First-principles data

## TiW2B6 (P63/mmc)
PBE results
volume of the conventional unit cell: 156.6 Å³
number of formula units Z: 2

## HfZrNb2O8 (Amm2, no. 38)
PBEsol results
unit-cell volume: 254.5 Å³
number of formula units Z: 2

## Na3Li3Sb2 (P3m1, no. 156)
PET-MAD-S 1.6 (machine-learned potential) results
volume of the conventional unit cell (8 atoms): 196.4 Å³
volume per atom: 24.55 Å³

## TaNbN2 (Pc)
SevenNet-0 (machine-learned potential) results
volume of the unit cell: 88.23 Å³
number of formula units Z: 2

## silver arsenide (Pmmn, no. 59)
PBEsol results
unit cell volume (Z = 2): 136.6 Å³

## MnV11N6H2 (Pm, no. 6)
r2SCAN results
volume of the unit cell: 188.8 Å³
number of atoms in the cell: 20
volume per atom: 9.440 Å³

## L21 Ru2MnSi
RPBE results
volume of the unit cell (Z = 4): 210.1 Å³

## In3P2As (I-4m2)
r2SCAN results
cell volume: 319.5 Å³
number of atoms in the cell: 12

## VSn2NbTe8 (P2/m, no. 10)
PBE+D3(BJ) results
conventional cell volume (12 atoms): 334.4 Å³

## Si3Ge5 (Pmm2, no. 25)
r2SCAN results
unit-cell volume: 173.6 Å³
number of formula units Z: 1
volume per atom: 21.70 Å³

## Sn2SiGeO8 (Immm, no. 71)
LDA results
volume of the unit cell: 239.6 Å³
number of formula units Z: 2
volume per atom: 9.983 Å³

## GeTiCSn (R3m)
rev-vdW-DF2 results
cell volume V (hexagonal axes): 230.7 Å³
number of atoms in the cell: 12

## SrZnF4 (P4/mmm)
PW91 results
conventional cell volume: 81.52 Å³
number of atoms in the cell: 6

## Hf2GeSiO8 (I-4)
PBEsol results
volume of the conventional unit cell: 237.7 Å³
number of formula units Z: 2

## BiInS2 (P2_1/m, no. 11)
r2SCANh results
unit-cell volume: 213.9 Å³
number of atoms in the cell: 8

## IrNi5 (Cm, no. 8)
PET-OMat-S (machine-learned potential) results
volume of the unit cell (Z = 2): 138.8 Å³
volume per atom: 11.57 Å³

## wurtzite magnesium telluride (P6_3mc, no. 186)
PBEsol+D3 results
unit cell volume (Z = 2): 131.9 Å³
volume per atom: 32.97 Å³

## Mn2CoGe (F-43m, no. 216)
PBEsol results
remark: doubtful
unit cell volume (16 atoms): 181.7 Å³

## In3ScN4 (P-43m, no. 215)
SevenNet-l3i5 (machine-learned potential) results
volume of the unit cell: 125.5 Å³
number of atoms in the cell: 8

## Cu2TaO4Cl (P-1, no. 2)
r2SCAN+U+rVV10 results
unit cell volume: 204.2 Å³
number of formula units Z: 2

## RbK(OH)Cl (P21/m)
r2SCAN results
cell volume V (Z = 2): 223.7 Å³

## In4Se3S (P3m1)
LDA results
unit-cell volume: 220.9 Å³
number of atoms in the cell: 8
volume per atom: 27.61 Å³

## Ta2Se3 (P21/m)
PET-OMat-S (machine-learned potential) results
cell volume V: 205.0 Å³
number of atoms in the cell: 10

## SrLaMnTaO6 (Pc)
r2SCAN+U results
conventional cell volume: 265.4 Å³
number of formula units Z: 2

## strontium copper oxychloride (I4/mmm, no. 139)
r2SCAN+U results
unit cell volume (Z = 2): 247.8 Å³

## LaCo2B2 (I4/mmm, no. 139)
r2SCAN results
volume of the conventional unit cell (Z = 2): 131.9 Å³
volume per atom: 13.19 Å³

## InSnCu2 (P-6m2, no. 187)
LDA results
volume of the unit cell (Z = 1): 69.96 Å³
volume per atom: 17.49 Å³

## InGaAsSb (P3m1)
PBEsol results
conventional cell volume: 113.4 Å³
number of atoms in the cell: 4

## MgGeS2 (P4/mmm)
LAK results
unit cell volume: 77.23 Å³
number of atoms in the cell: 4

## LaRh2As2 (P4/nmm, no. 129)
vdW-DF results
unit cell volume: 202.2 Å³
number of formula units Z: 2
volume per atom: 20.22 Å³

## SnSi9 (Cm)
GFN1-xTB (tight binding) results
cell volume V: 456.6 Å³
number of atoms in the cell: 20
volume per atom: 22.83 Å³

## Sr2Ti2Bi2OF2 (I4/mmm, no. 139)
SevenNet-0 (machine-learned potential) results
conventional cell volume: 374.1 Å³
number of atoms in the cell: 18
volume per atom: 20.78 Å³